crystal	symmetry	case	theory	remark	result
ZrFeSb	F$\bar{4}$3m	-	r2SCAN meta-GGA	-	largest local moment 1.67 μB; volume magnetization μ$_{0M}$ 0.20 T; Fermi-level spin polarization magnitude 99 %; FM stabilisation energy against the most favourable competing order 13 meV per magnetic atom
CaCuP	P6$_3$/mmc	-	r2SCAN meta-GGA	-	average linear TEC at T = 1000 K 14.4 ×10⁻⁶ K⁻¹
Ti$_5$In$_3$	P6$_3$/mcm	Pb-on-In substitution, 1 in 12	DFT (PBEsol)	-	D(E) averaged from about 0.4 eV below to about 0.4 eV above E$_F$ 1.145 states/eV per atom
Lu2O3	Ia-3	Ce on Lu's site, site 8a at 0 0 0	r2SCAN with HSE06 band edges	-	(0/+) defect level above the top of the valence band 3.31 eV; (0/+) defect level below the bottom of the conduction band 2.05 eV; (-/0) defect level above the top of the valence band 5.31 eV; (-/0) defect level below the bottom of the conduction band 0.04 eV
Sr$_5$PbO$_6$	C2/m	-	r2SCAN meta-GGA	-	CBM effective mass 0.97 m0
Mn$_5$Ga$_2$Si	I4/mmm	-	r2SCAN meta-GGA	-	3p-projected electron count per Si site in the occupied bands 3.3; centroid of the occupied Si 3p PDOS (E$_F$ = 0) -4.41 eV
Ni$_7$Sn$_8$	P2/m	119Sn Mössbauer spectrum	r2SCAN meta-GGA	-	average Mössbauer isomer shift (IS) referenced to CaSnO$_3$ or SnO$_2$ 1.82 mm/s
KHBr	C2/m	-	r2SCAN+rVV10	-	Bader volume averaged over K sites 22.5 Å3; Bader volume averaged over H sites 9.6 Å3; Bader volume averaged over Br sites 47.0 Å3
YNb(PO$_4$)$_2$(SO$_4$)	Cc	-	HSE06 hybrid DFT	-	theoretical E$_g$ (direct) 4.04 eV; theoretical electronic band gap E$_g$ with SOC included 4.03 eV
FrF$_3$	P2$_1$2$_1$2$_1$	-	r2SCAN meta-GGA	-	energy above the convex hull 0.0 meV/atom; density 5.11 g/cm³; formation energy E$_f$ calculated with spin–orbit coupling (SOC) -1.526 eV atom⁻¹
Zr$_2$S$_3$	C2/m	-	r2SCAN meta-GGA	-	theoretical band-gap energy 0.00 eV
BaRh$_5$P$_2$	Immm	-	r2SCAN meta-GGA	-	V$_{zz}$(Ba) 7.02 ×10²¹ V/m²; η$_Q$(Ba) 0.14; magnitude of the Ba quadrupole coupling constant 40.1 MHz; Ba NQR frequency ν$_{NQR}$ (highest line) 20.1 MHz; V$_{zz}$(P) 4.16 ×10²¹ V/m²; η$_Q$(P) 0.39
Y$_4$Mg$_3$Ru	P4/mmm	-	r2SCAN meta-GGA	-	width of the photon-energy range with hyperbolic dispersion 0.00 eV; ⟨ε$_2$^inter⟩ (800–2500 nm) 31
CsCeIn$_2$I$_6$	R3	-	r2SCAN+U	-	net magnetic moment μ 0.10 Bohr magnetons per atom
WRhNi2	P4/mmm	-	DFT (PBEsol)	-	second-order elastic constant C$_{13}$ 234.4 GPa; second-order elastic constant C$_{33}$ 343.8 GPa; second-order elastic constant C$_{44}$ 147.1 GPa; Poisson's ratio ν$_H$ in the Hill approximation 0.354; polycrystalline longitudinal sound velocity 5.471 km/s; transverse wave speed c$_T$ in a polycrystalline solid 2.600 km/s
PrP2	P21/c	-	r2SCAN meta-GGA	-	ε$_1$ at 633 nm 15; ε$_2$ at 633 nm 12
Hg$_2$Mo$_2$O$_7$	P2/c	-	r2SCAN+U	-	rigidity modulus 27 GPa; E 69 GPa
KBS2O8	P4/ncc	at 600 K	r2SCAN meta-GGA	-	lattice thermal conductivity 1.3 W/(m K); phonon thermal conductivity of the isotopically pure crystal 1.3 W/(m K); lattice contribution to the thermal conductivity with 100 nm grains 1.2 W/(m K); lattice component of thermal diffusivity 0.46 mm²/s; volumetric heat capacity at constant volume 2.73 MJ/(m³ K)
selenium monosulfide	P1	+3% biaxial strain in the (010) plane	r2SCAN+D3(BJ)	doubtful: it relaxed to a cell whose proportions differ from the given one's by over 8%	lowest optical phonon frequency at Γ (imaginary shown as negative) 64.32 1/cm
Na3BiO(OH)4·2H2O	P-1	-	r2SCAN+rVV10	-	elastic tensor component C$_{24}$ 0.4 GPa; elastic tensor component C$_{25}$ 0.2 GPa; elastic tensor component C$_{26}$ -4.4 GPa; elastic tensor component C$_{34}$ 2.4 GPa; elastic tensor component C$_{35}$ -3.0 GPa; elastic tensor component C$_{36}$ -2.6 GPa
Co3V2O8	Cmc21	at 600 K	r2SCAN+U	-	lattice thermal conductivity 3.5 W/(m K); phonon thermal conductivity of the isotopically pure crystal 3.5 W/(m K); lattice contribution to the thermal conductivity with 100 nm grains 2.8 W/(m K); lattice component of thermal diffusivity 1.0 mm²/s; volumetric heat capacity at constant volume 3.43 MJ/(m³ K); heat-capacity-weighted anharmonic linewidth (% of frequency) 4.6
LiAcI$_4$	C2/m	-	r2SCAN+rVV10	-	conduction-band effective mass along b 0.40 m0; effective mass of electrons along the crystallographic a axis 1.8 m0
BaFeSn2F8	P-1	-	r2SCAN+U and HSE06	-	highest polar LO phonon frequency 529 1/cm
Hf$_2$Au$_3$	I4/mmm	-	r2SCAN meta-GGA	-	small-sphere absorption in water over the 400–700 nm range 15 μm²/μm³; small-sphere absorption in water over the 700–1350 nm range 5.4 μm²/μm³